First-principles data

formula & symmetry & case & functional & remark & formation energy with Fermi level in mid gap [eV] \\
\hline
orthorhombic caesium hydroxide & Pnma, orthorhombic & missing O atom (VO), in the growth that favours it most & r2SCAN with HSE06 band edges & further charges may be stable & 0.02 \\
monoclinic Al$_2$Ag$_2$Se$_3$S & C2, monoclinic & missing S atom (VS), in the growth that favours it most & r2SCAN with HSE06 band edges & - & 1.90 \\
monoclinic strontium gallate & P2$_1$, monoclinic & H interstitial (H$_{\mathrm{i}}$), in the growth that favours it most & r2SCAN with HSE06 band edges & - & 0.15 \\
Ca2PtSnO6 & P21/c & Er on Ca's site, in the growth that favours it most & r2SCAN with HSE06 band edges & further charges may be stable & 0.50 \\
Ca3Al2As4 & C2/c & Al on As's site, site 8f at 0.11 0.33 0.48, in the growth that favours it most & r2SCAN with HSE06 band edges & - & 2.13 \\
marcasite-type ruthenium diphosphide & Pnnm, orthorhombic & O at the P position (OP), in the growth that favours it most & r2SCAN with HSE06 band edges & - & 2.04 \\
trirutile lithium hexafluorogermanate & - & Ga at the Ge position (GaGe), in the growth that favours it most & r2SCAN with HSE06 band edges & further charges may be stable & -0.65 \\
tetragonal InCu$_2$BSe$_4$ & I-4, tetragonal & Be at the B position (BeB), in the growth that favours it most & r2SCAN with HSE06 band edges & - & -0.31 \\
cubic boron monoarsenide & F-43m, cubic & H interstitial (H$_{\mathrm{i}}$), in the growth that favours it most & r2SCAN with HSE06 band edges & - & 3.05 \\
beta-Mo$_2$NdRbO$_8$ & - & missing Rb atom (VRb), in the growth that favours it most & r2SCAN with HSE06 band edges & further charges may be stable & 0.81 \\
rhombohedral ordered In$_{0.5}$Al$_{0.5}$As & R3m, rhombohedral & antisite As on the Al sublattice (AsAl), in the growth that favours it most & r2SCAN+rVV10 with HSE06 band edges & - & 1.40 \\
BaZn2(AsO4)2 & P21/c & As on Zn's site, site 4e at 0.43 0.08 0.72, in the growth that favours it most & r2SCAN with HSE06 band edges & further charges may be stable & 1.05 \\